Simulation summary

r2SCAN, harmonic gives CaPrNiAlO6 (R3, rhombohedral) (element: Ni) a ratio of the lowest phonon gap's upper edge to its lower (1 if there is no gap) by r2SCAN of 1, a zero-point energy by r2SCAN of 67.9 meV per atom, a vibrational entropy at 298 K by r2SCAN of 179 J/(mol K), a mean frequency of Ni's vibrations by r2SCAN of 365 cm⁻¹, a mean force constant of Ni by r2SCAN of 533 N/m and a root-mean-square displacement of Ni along one axis at 0 K by r2SCAN of 0.0313 Å.
r2SCAN, harmonic gives MnGaAl2 (I4/mmm) a ratio of the lowest phonon gap's upper edge to its lower (1 if there is no gap) by r2SCAN of 1, a zero-point energy by r2SCAN of 39.0 meV per atom and a vibrational entropy at 298 K by r2SCAN of 111.2 J/(mol K).
r2SCAN, harmonic predicts that Cr5S8 (C2/m, monoclinic) has a ratio of the lowest phonon gap's upper edge to its lower (1 if there is no gap) by r2SCAN of 1, a zero-point energy by r2SCAN of 46.1 meV per atom and a vibrational entropy at 298 K by r2SCAN of 311 J/(mol K).
r2SCAN, harmonic gives Hf3ZrO8 (P-42m, tetragonal) a ratio of the lowest phonon gap's upper edge to its lower (1 if there is no gap) by r2SCAN of 1, a zero-point energy by r2SCAN of 67.0 meV per atom and a vibrational entropy at 298 K by r2SCAN of 244 J/(mol K).
r2SCAN+rVV10, harmonic predicts that Y3SiTe2 (Immm, orthorhombic) has a ratio of the lowest phonon gap's upper edge to its lower (1 if there is no gap) by r2SCAN of 1.17, a zero-point energy by r2SCAN of 27.5 meV per atom and a vibrational entropy at 298 K by r2SCAN of 220.2 J/(mol K).
r2SCAN, harmonic predicts that Ra4ZrO6 (R-3c, rhombohedral) has a ratio of the lowest phonon gap's upper edge to its lower (1 if there is no gap) by r2SCAN of 1.11, a zero-point energy by r2SCAN of 39.8 meV per atom and a vibrational entropy at 298 K by r2SCAN of 358 J/(mol K).
r2SCAN, harmonic predicts that Ca4TlPb3 (Im-3m) has a ratio of the lowest phonon gap's upper edge to its lower (1 if there is no gap) by r2SCAN of 1.28, a zero-point energy by r2SCAN of 17.7 meV per atom and a vibrational entropy at 298 K by r2SCAN of 392.8 J/(mol K).
r2SCAN, harmonic predicts that La2Rh2Ge (C2/c, monoclinic) has a ratio of the lowest phonon gap's upper edge to its lower (1 if there is no gap) by r2SCAN of 1.09, a zero-point energy by r2SCAN of 19.0 meV per atom and a vibrational entropy at 298 K by r2SCAN of 227.0 J/(mol K).
r2SCAN, harmonic gives CuCd2AlS4 (Cm, monoclinic) a ratio of the lowest phonon gap's upper edge to its lower (1 if there is no gap) by r2SCAN of 1.2, a zero-point energy by r2SCAN of 38.5 meV per atom and a vibrational entropy at 298 K by r2SCAN of 260.8 J/(mol K).
r2SCAN, harmonic predicts that Na2Sn3O7 (Pnma, orthorhombic) has a ratio of the lowest phonon gap's upper edge to its lower (1 if there is no gap) by r2SCAN of 1.03, a zero-point energy by r2SCAN of 62.4 meV per atom and a vibrational entropy at 298 K by r2SCAN of 253 J/(mol K).
In the lab, BaO (cubic, Fm-3m) shows a standard entropy of 72.1 J/(mol K) (298 K). r2SCAN, harmonic gives BaO (F-43m) a ratio of the lowest phonon gap's upper edge to its lower (1 if there is no gap) by r2SCAN of 1.49, a zero-point energy by r2SCAN of 35.2 meV per atom and a vibrational entropy at 298 K by r2SCAN of 69.2 J/(mol K).
r2SCAN, harmonic gives CaZrGe2O7 (C2, monoclinic) (element: Ca) a ratio of the lowest phonon gap's upper edge to its lower (1 if there is no gap) by r2SCAN of 1.24, a zero-point energy by r2SCAN of 71.6 meV per atom, a vibrational entropy at 298 K by r2SCAN of 214 J/(mol K), a mean frequency of Ca's vibrations by r2SCAN of 206 cm⁻¹ and a mean force constant of Ca by r2SCAN of 133 N/m.
r2SCAN+rVV10, harmonic predicts that CsSr2As (R-3m) has a ratio of the lowest phonon gap's upper edge to its lower (1 if there is no gap) by r2SCAN of 1.17, a zero-point energy by r2SCAN of 16.0 meV per atom and a vibrational entropy at 298 K by r2SCAN of 209.2 J/(mol K).
r2SCAN, harmonic predicts that Ba3Bi4O12 (Im-3m, cubic) has a ratio of the lowest phonon gap's upper edge to its lower (1 if there is no gap) by r2SCAN of 1.09, a zero-point energy by r2SCAN of 44.5 meV per atom and a vibrational entropy at 298 K by r2SCAN of 532 J/(mol K).
r2SCAN+rVV10, harmonic predicts that Ag2HgGeTeSe3 (Cm, monoclinic) has a ratio of the lowest phonon gap's upper edge to its lower (1 if there is no gap) by r2SCAN of 1.1, a zero-point energy by r2SCAN of 21.7 meV per atom and a vibrational entropy at 298 K by r2SCAN of 379.2 J/(mol K).
r2SCAN, harmonic gives Sc7Sn3N2 (I4/mmm, tetragonal) a ratio of the lowest phonon gap's upper edge to its lower (1 if there is no gap) by r2SCAN of 1.11, a zero-point energy by r2SCAN of 42.4 meV per atom and a vibrational entropy at 298 K by r2SCAN of 330 J/(mol K).